Simulation summary

formula  symmetry  method  result
tetragonal CsAuCl3 perovskite  -  GGA-PBE  cell volume V (20 atoms) 658.5 Å³; volume per atom 32.93 Å³
Ca3Ga4  Immm, no. 71  r²SCAN  unit cell volume (Z = 2) 346.4 Å³
Ba2AlSnP  P21/m, no. 11  PET-OMat-S (machine-learned potential)  volume of the unit cell 357.8 Å³; number of atoms in the cell 10
Pb7O4(BO3)Br3  C2/c, no. 15  LDA  volume of the conventional unit cell 2876 Å³; number of formula units Z 8
ZnThO3  Pnma  r²SCAN  volume of the conventional unit cell (20 atoms) 250.8 Å³
ScIr2Si2  I4/mmm, no. 139  r²SCAN  conventional cell volume 156.1 Å³; number of formula units Z 2
Si4Ge3Sn  Pm, no. 6  HSE  unit-cell volume 181.8 Å³; number of formula units Z 1
B2 caesium bromide  -  r²SCAN  conventional cell volume 80.91 Å³; number of formula units Z 1